Computed values

Compound & Functional & Remark & Result \\
\hline
Zr-ended CaZrO$_{3}$(010) covered by Co(0001) & r2SCAN+rVV10 & this method failed a lab check: a work of adhesion's change between two substrates & ideal work of separation (W$_{sep}$) 1.60 J/m²; work of adhesion (capped at twice the metal surface energy) 1.60 J/m²; contact angle θ 112 deg \\
P6/mmm LaCu$_{2}$(0001) with a R-3m Bi$_{3}$Se$_{4}$(0001) overlayer & r2SCAN+rVV10 & - & separation work 2.12 J/m²; closest atomic contact across the interface 3.04 Å; CPD 1.93 eV \\
P6/mmm YGa2(0001) on Fm-3m Rh(111) & r2SCAN+rVV10 & - & separation work 4.09 J/m²; closest atomic contact across the interface 2.54 Å; CPD -1.40 eV \\
R-3m RbHoO2(10-14) on Cmcm InBr(111) & r2SCAN+rVV10 & - & separation work 0.704 J/m²; closest atomic contact across the interface 2.19 Å; dipole potential step across the interface -1.75 eV \\
I4$_{1}$/a BaWO$_{4}$(001) with a F-43m AlP(110) overlayer & r2SCAN+rVV10 & - & separation work 0.78 J/m²; closest atomic contact across the interface 1.83 Å; dipole potential step across the interface 1.95 eV \\
Fm-3m YH2(111) on Fm-3m Cu(111) & r2SCAN+rVV10 & - & separation work 2.10 J/m²; closest atomic contact across the interface 1.80 Å; CPD -2.06 eV \\
I-42d CuInTe$_{2}$(110) with a P-4m2 InGaSb$_{2}$(100) [zincblende (110)] overlayer & r2SCAN+rVV10 & - & separation work 1.05 J/m²; minimum atom–atom separation across the interface 2.53 Å; potential energy step across the interfacial dipole layer -0.18 eV \\
V(110) on NiSi2(110) (fluorite structure) & r2SCAN+rVV10 & this method failed its lab check & ideal work of separation (W$_{sep}$) 4.30 J/m²; work of adhesion (capped at twice the metal surface energy) 4.30 J/m²; contact angle θ 62 deg \\
Pbam PbZrO$_{3}$(001) with an I4/mmm PbF$_{4}$(001) overlayer & r2SCAN+rVV10 & - & separation work 1.19 J/m²; closest atomic contact across the interface 2.08 Å \\
As$_{2}$Te$_{2}$Se bilayer & r2SCAN+rVV10 & this method failed a lab check: work of separation & interfacial work of separation 0.329 J/m² \\
Fm-3m GeTe(100) with a Pbca PdSe$_{2}$(001) overlayer & r2SCAN+rVV10 & - & separation work 0.514 J/m²; closest atomic contact across the interface 2.95 Å; dipole potential step across the interface 0.414 eV \\
R-3m CaCN$_{2}$(01-12) with a P-31m Ta$_{2}$N(10-10) overlayer & r2SCAN+rVV10 & this method failed a lab check: work of separation & separation work 1.65 J/m² \\
R-3 NaBiO$_{3}$(0001) with a P3$_{1}$21 AlPO$_{4}$(0001) overlayer & r2SCAN+rVV10 & - & separation work 1.19 J/m²; closest atomic contact across the interface 1.88 Å; dipole potential step across the interface 3.21 eV \\
P2$_{1}$/c Ba$_{2}$TiO$_{4}$(10-1) with a P2$_{1}$2$_{1}$2$_{1}$ GeF$_{2}$(100) overlayer & r2SCAN+rVV10 & - & separation work 0.98 J/m²; closest atomic contact across the interface 1.80 Å; dipole potential step across the interface 0.79 eV \\
Re(0001) on GaPO4(01−12) (berlinite structure) & r2SCAN+rVV10 & this method failed a lab check: a work of adhesion's change between two substrates & ideal work of separation (W$_{sep}$) 1.54 J/m²; work of adhesion (capped at twice the metal surface energy) 1.54 J/m²; contact angle θ 121 deg \\
Pm-3m KMgH3(110) on Fm-3m Mg2Si(111) & r2SCAN+rVV10 & - & separation work 0.77 J/m²; closest atomic contact across the interface 1.85 Å; dipole potential step across the interface -0.27 eV \\
I4$_{1}$/amd ZrSiO$_{4}$(100) with a Fm-3m PbSe(110) overlayer & r2SCAN+rVV10 & - & separation work 0.898 J/m²; closest atomic contact across the interface 2.34 Å; dipole potential step across the interface -0.557 eV \\
I4/mmm Sr$_{4}$As$_{2}$O(101) with a Fm-3m LaTe(100) overlayer & r2SCAN+rVV10 & this method failed a lab check: work of separation & separation work 0.77 J/m² \\
I-42m Zr$_{3}$GeO$_{8}$(001) with a Fm-3m Ni(100) overlayer & r2SCAN+rVV10 & this method failed a lab check: work of separation & separation work 1.95 J/m² \\
Fddd TiSi$_{2}$(001) with a Fm-3m Th(111) overlayer & r2SCAN+rVV10 & - & separation work 2.92 J/m²; closest atomic contact across the interface 2.80 Å; CPD -0.0243 eV \\
Cmcm ZrSi(001) with a P2$_{1}$/c MoO$_{2}$(10-1) overlayer & r2SCAN+rVV10 & - & separation work 2.53 J/m²; closest atomic contact across the interface 1.96 Å; CPD 1.18 eV \\
P-4m2 Ga$_{2}$AsP(100) [zincblende (110)] with a F-43m ZnS(110) overlayer & r2SCAN+rVV10 & - & separation work 1.62 J/m²; closest atomic contact across the interface 2.34 Å; dipole potential step across the interface -0.00464 eV \\
Fm-3m CaTe(100) with a P4/nmm Bi$_{2}$OS$_{2}$(001) overlayer & r2SCAN+rVV10 & - & separation work 0.386 J/m²; closest atomic contact across the interface 3.22 Å; dipole potential step across the interface -0.0791 eV \\
I-43m Li$_{3}$NbO$_{4}$(100) with a Fm-3m CaSe(100) overlayer & r2SCAN+rVV10 & - & separation work 0.52 J/m²; closest atomic contact across the interface 2.47 Å; dipole potential step across the interface 0.66 eV \\
Pm-3m KZnF$_{3}$(110) with a P6$_{3}$/mcm Sc$_{5}$Si$_{3}$(10-10) overlayer & r2SCAN+rVV10 & this method failed a lab check: work of separation & separation work 2.14 J/m² \\
I-42d CuAlTe$_{2}$(110) with a Fm-3m InTe(110) overlayer & r2SCAN+rVV10 & this method failed a lab check: work of separation & separation work 0.671 J/m² \\
P2/c InTaO$_{4}$(110) with a Fm-3m Pt(111) overlayer & r2SCAN+rVV10 & this method failed a lab check: work of separation & separation work 1.40 J/m² \\
Cmce Bi$_{2}$TeO$_{6}$(010) with a Pnma NaMgF$_{3}$(010) overlayer & r2SCAN+rVV10 & - & separation work 1.27 J/m²; closest atomic contact across the interface 2.03 Å; dipole potential step across the interface -0.976 eV \\
Fm-3m Ag(100) with a P6$_{3}$mc MoN(10-10) overlayer & r2SCAN+rVV10 & - & separation work 1.98 J/m²; closest atomic contact across the interface 2.17 Å \\
Fm-3m BaF2(110) on I4/mmm Ba2ZrO4(001), fit 2 & r2SCAN+rVV10 & - & separation work 0.518 J/m²; closest atomic contact across the interface 2.65 Å; dipole potential step across the interface 0.0716 eV \\
P-1 HfZrO4(001) [baddeleyite (001)] on Fm-3m Cs2SnCl6(100) & r2SCAN+rVV10 & - & separation work 0.324 J/m²; closest atomic contact across the interface 2.80 Å; dipole potential step across the interface 1.73 eV \\
Pnma Ca$_{2}$Ge(001) with a Fm-3m Li$_{3}$Sb(111) overlayer & r2SCAN+rVV10 & - & separation work 1.13 J/m²; closest atomic contact across the interface 2.59 Å; dipole potential step across the interface 0.0747 eV \\